ZnAuCuNi (space group F-43m) by r2SCAN -> DOS at E_F 0.41 per eV per atom
BiHgSrK (space group F-43m) by r²SCAN+rVV10 -> ΔE_hull 0.0 meV per atom, cohesive energy (E_coh) 2.25 eV per atom, ρ 6.65 g/cm³, ΔH_f (incl. SOC) -0.702 eV per atom
TiPtYTe5 (space group Pmmn) by r²SCAN+rVV10 -> enthalpy of formation -0.8 eV per atom
rhombohedral PdCoO2(01-15) on top of tetragonal SnF4(001) by r²SCAN+rVV10 with HSE06 band edges (remark: this method failed a lab check: a barrier's change between two metals on one substrate) -> n-SBH 0.20 eV, p-SBH 5.34 eV
Sc5Ge2.25Si0.75 (space group P6_3/mcm), randomly mixed alloy by r2SCAN -> mixing enthalpy ΔH_mix -0.2 meV per atom, Ω (regular solution model) -0.002 eV per shared site, ρ 4.25 g/cm³, (V − V_Vegard)/V_Vegard 0.0 %
Ga2B4As3Sb3 (space group P3m1), +1% biaxial strain in the (0001) plane by PBEsol (remark: without LO-TO splitting) -> top zone-centre optical mode 641 cm^-1
ordered ScMg0.5Zn2.5 (space group Amm2) by r2SCAN -> DOS at E_F 0.46 per eV per atom
NiCoSi (space group P6_3/mmc), with the lattice vectors of CoPdSi by r2SCAN -> calculated bandgap 0.0 eV
S (sulphur) (space group P3_221) by r²SCAN+rVV10 -> ΔE_hull 23 meV per atom, cohesive energy (E_coh) 3.05 eV per atom, ρ 2.24 g/cm³; vs measured: S (Fddd): cohesive energy 277 kJ/mol (atomization enthalpy at 298 K); S (rhombic α, Fddd): density 2.07 g/cm³ (293 K)
AuTlS2 (space group I-42d) by HSE06 with spin-orbit coupling -> HSE06+SOC band gap 0.12 eV, E_inv (HSE06, negative for inverted bands) -1.09 eV, topological energy gap from the HSE06 hybrid functional 0.12 eV
Mn2Li14O9 (space group P-3), under biaxial strain of +2% in the (0001) plane by MACE-MPA-0+D3(BJ) (machine-learned potential) -> E_strain 3.282 meV per atom, ⟨σ_∥⟩ (tension positive) 2.691 GPa
Al2Cu4Mg3 (space group C2/m) by r2SCAN -> Drude plasma energy ħΩ_p 4.80 eV, root mean square (RMS) electron velocity on the Fermi surface 7.29 ×10⁵ m/s, bulk resistivity × electron mean free path 16.8 ×10⁻¹⁶ Ω m², lowest free-carrier plasma energy 4.60 eV, largest principal value of ω_p 5.04 eV, product of bulk resistivity and mean free path (ρ_0λ) along the optimal axis 16.0 ×10⁻¹⁶ Ω m²
IrBaSbO6(10-10) slab (space group P312), terminated by half a plane of BaO2 over Sb, from the bulk band edges by HSE06 -> valence band maximum below the vacuum level 5.5 eV
C9H5N3 (space group P2_1/c), Si(N) defect, 4e site (0.38, 0.04, 0.66), in equilibrium with the decomposition products of the host by r²SCAN+rVV10 with HSE06 band edges -> formation energy with the Fermi level at midgap 4.56 eV
tetragonal calcium tungsten oxide, Ca vacancy hopping, ion charge: 2, path: the easiest by r²SCAN on a learned potential's paths -> barrier height for migration 2.00 eV
FeCaP2O7 (space group P2_1/c) by r²SCAN+U -> atomic volume 12 Å3/atom